Simulation summary

Within PBEsol, Hf3VCN3 in I4mm, #107 (remark: not the ground state) is found to have a DOS near EF (about ±0.2 eV) of 0.424 states/eV per atom, a spin polarisation near the Fermi level of 31.19 %, a Voigt–Reuss–Hill shear modulus of 176.8 GPa, a Young's modulus E in the Hill approximation of 432.5 GPa, an elastic stiffness c11 of 569.9 GPa and an elastic stiffness c12 of 101.3 GPa. Within r2SCAN, Ca2NiCuAs2 in P-6m2 is found to have a zz component of the Ca electric-field-gradient tensor in its principal axis system of -0.68 ×10²¹ V/m², an electric field gradient asymmetry η at the calcium nucleus of 0.00, a magnitude of e²qQ/h at the Ca site of 0.672 MHz, a highest zero-field quadrupole resonance frequency of the Ca nuclei of 0.144 MHz, a zz component of the Cu electric-field-gradient tensor in its principal axis system of 8.61 ×10²¹ V/m² and an electric field gradient asymmetry η at the copper nucleus of 0.00. KUSe3 in Pnma, #62 was studied in r2SCAN+rVV10, where its crystal density equals 5.71 g/cm^3, its energy relative to competing phases equals 64 meV per atom and its cohesion energy equals 4.40 eV per atom. AlP0.0625Sb0.9375/InAs0.125P0.5625Sb0.3125 on GaSb(001) was studied in HSE06 + SOC, where its valence band offset of AlP0.0625Sb0.9375 with respect to InAs0.125P0.5625Sb0.3125 equals 0.022 eV and its computed bandgap of AlP0.0625Sb0.9375 equals 1.491 eV. Within r2SCAN, an isolated Fe solute atom in bcc tantalum metal (remark: it replaces Ta) is found to have a heat of solution ΔH_sol from the pure element of 0.39 eV, a heat of solution ΔH_sol at the solubility limit of 0.58 eV, a volume change ΔV of -7.3 Å³ per solute atom and an impurity moment μ_imp of 1.7 μB. HfMoO5 in P2_1/c, #14 (non-spin-polarized) was studied in r2SCAN+rVV10, where its crystal density equals 6.89 g/cm^3, its cohesion energy equals 6.63 eV per atom and its density of states at the Fermi level equals 0.064 per eV per atom. Within r2SCAN with HSE06 band edges, a crystalline Mo3TiN4 gate on Al2O3, interfacial oxygen 2 nm⁻² (remark: a learned potential made the glass; doubtful) is found to have a p-type Schottky barrier of 3.875 eV. Within r2SCAN+rVV10, In2GaBi in P4/mmm is found to have a volume-normalized absorption cross section of a small nanosphere in water (400–700 nm) of 6.4 μm²/μm³ and a volume-normalized absorption cross section of a small nanosphere in water (700–1350 nm) of 1.4 μm²/μm³. Within r2SCAN, matlockite (PbClF) in P4/nmm is found to have a frequency of the most intense Raman mode of 163 1/cm, an area percentage of the strongest Raman peak of 38, a Raman efficiency (strongest line) of 170 ×10⁻⁹ per cm per sr, a total Raman scattering efficiency S of 460 ×10⁻⁹ per cm per sr and a mean optical dielectric constant of 4.28. Sr2ZnAsN in P2_1/m, #11 was studied in r2SCAN + SOC (remark: The undoped crystal's own electrons and holes change the coefficient by 10 μV/K or more up to 10¹⁸ per cm³ at 900 K, and the second set's often at heavier doping and lower temperature too. Those values hang on the gap, and on giving electrons and holes the same relaxation time. r2SCAN usually makes a gap too narrow), where its intrinsic thermopower along the most conductive direction at 600 K equals 728 uV/K, its intrinsic thermopower along the most conductive direction at 900 K equals 498 uV/K, its Seebeck coefficient S of the undoped material at 600 K along the axis of second-highest conductivity equals -409 uV/K, its Seebeck coefficient S of the undoped material at 900 K along the axis of second-highest conductivity equals -268 uV/K, its intrinsic thermopower along the third most conductive direction at 600 K equals -184 uV/K and its intrinsic thermopower along the third most conductive direction at 900 K equals -218 uV/K. Within DD-r2SCANH, CsBH2F2 in P-4m2, #115 (Pmm2 ordered phase, 0% dissimilar pairs) is found to have a computed band gap of 9.72 eV. Sn-119 Mossbauer data on HfCoSn in P-62m, #189 was studied in r2SCAN, where its δIS (Sn, rel. to CaSnO3 or SnO2) equals 1.47 mm/s, its Mössbauer quadrupole splitting of tin equals 0.37 mm/s, its zz component of the Sn electric-field-gradient tensor in its principal axis system equals -4.35 ×10²¹ V/m² and its electric field gradient asymmetry η at the tin nucleus equals 0.49. Within r2SCAN+rVV10, Cd4Te3S in Pmm2 (at 300 K) is found to have a κL ∥ a (within one 100 nm grain) of 1.9 W/m-K, an intragrain lattice thermal conductivity along b for a grain size of 100 nm of 1.6 W/m-K and a c-axis lattice thermal conductivity of a single 100 nm grain of 1.4 W/m-K. Within BLYP, the (11-20) K2Na2HgAs2 surface in R-3m, #166 (10.6 Å thick film) is found to have a computed band gap of 0.62 eV. Within r2SCAN+rVV10, Fr5HBr4 in I4/mmm, #139 is found to have an E_hull of 66 meV per atom, a crystal density of 4.99 g/cm^3 and an E_form (SOC) of -1.574 eV per atom. Within PBEsol, HfZr4TiN6 in P4mm, #99 is found to have a bulk modulus B0 of 272 GPa.